InZn₄Sc₅ [P4/mmm, No. 123] by r2SCAN -> magnetic moment 0.00 μB/formula unit
Ag₂Zn₂FeP₃O₁₂ [Cc, No. 9] by r2SCAN+U -> total magnetic moment per formula unit 0.00 μB
Co10Al3B8 [Immm] by r2SCAN -> total spin moment 0.00 μB per formula unit
Ba2CoTeO6 [Fm-3m] by r2SCAN+U -> magnetic moment 0.00 μB per formula unit
CaSeO₃ [P4₁, No. 76] by r2SCAN -> magnetic moment 0.00 μB/formula unit
FeV₄Te₄ [I4/m, No. 87] by r2SCAN (remark: another spin order may be lower) -> total magnetic moment 1.99 μB per formula unit
PtY₄S₂ [Cmcm, No. 63] by r2SCAN -> magnetic moment 0.44 μB per formula unit
MnRuGd₂O₆ [Fm3̄m, No. 225] by TPSS (remark: another spin order may be lower) -> net magnetic moment 17.68 μB per formula unit
ReCrBaO₆ [F4̄3m, No. 216] by r2SCAN+U -> magnetic moment 0.00 μB per formula unit
Pb₃Ga₂Hf₆C₃ [R3̄m, No. 166] by r2SCAN -> total spin moment 0.00 μB per formula unit
monoclinic Fe₃Se₄ by PBE (remark: other calculations of this phase find no net moment) -> total spin moment 4.53 μB/formula unit
TaAlBa₂O₆ [Fm3̄m, No. 225] by r2SCAN -> total magnetization 0.00 μB per formula unit
Ga₂PbO₅ [Cmcm, No. 63] by r2SCANh -> net moment per formula unit 0.00 μB
Zn₃Y₂ [Cmcm, No. 63] by r2SCAN (remark: the magnetic order is undecided) -> total magnetic moment per formula unit 0.42 Bohr magnetons
TeSeO₄ [Ima2, No. 46] by HSE06 -> total spin moment 0.00 μB per formula unit
OsYb₂H₆ [Fm3̄m, No. 225] by r2SCAN -> total spin moment 0.00 μB/formula unit
Rb2PdI6 [Fm-3m] by HSEsol -> total magnetic moment 0.00 μB per formula unit
TlCoRhO4 [Pmmn] by r2SCAN (remark: the magnetic order is undecided) -> total spin moment per formula unit 0.00 μB
BiBO3 [R3m] by r2SCAN+rVV10 -> total magnetization 0.00 μB per formula unit
WIn₃O₆ [P2/c, No. 13] by r2SCAN (remark: the magnetic order is undecided) -> net magnetic moment 0.93 μB/formula unit
Ba2C6N [P-3m1] by r2SCAN -> magnetic moment per formula unit 0.00 μB
W₇TiCa₂₃PoO₄₈ [P1̄, No. 2] by r2SCANh -> magnetic moment per formula unit 0.00 μB
ThScSi [P4/nmm] by r2SCAN -> net magnetic moment 0.15 μB per formula unit
HfHgLi₂F₈ [I4̄, No. 82] by r2SCAN -> magnetic moment per formula unit 0.00 μB